Calculated properties

formula  symmetry  theory  total spin moment per formula unit [μB]
Ni-Au-In compound NiAu₇In  P312  r2SCAN  0.00